First-principles data

DFT-r2SCAN predicts that As1 Ni3 P1 (P2_1/c) has an E_hull of 75 meV/atom, a cohesion energy of 4.40 eV/atom, a DOS(E_F) of 0.38 per eV per atom, a bare Sommerfeld coefficient of 4.45 mJ/(mol K²) and a calculated density of 7.41 g cm⁻³.